InGaAl2N4 (P-42m, tetragonal) by rev-vdW-DF2 -> unit cell volume (8 atoms) 97.02 Å³
WIr3O8 (C2/m) by PET-MAD-S 1.6 (machine-learned potential) -> unit cell volume (Z = 2) 262.3 Å³
GdNi (Cmcm) by r2SCAN -> unit cell volume (8 atoms) 162.8 Å³
Mg3CdPdPtCu6 (R3m) by PET-OMat-S (machine-learned potential) -> conventional cell volume (hexagonal axes, Z = 3) 546.9 Å³, volume per atom 15.19 Å³
SrSnO2 (P21/c, monoclinic) by PBEsol -> cell volume 270.7 Å³, number of formula units Z 4
FeAlF5 (Immm, orthorhombic) by r²SCAN+U -> cell volume 165.3 Å³, number of formula units Z 2
Zr4Ru7As6 (Im-3m, cubic) by r2SCAN -> unit-cell volume 538.2 Å³, number of formula units Z 2
IrPt3 (P4/mmm, tetragonal) by PBE -> volume of the conventional unit cell 61.40 Å³, number of formula units Z 1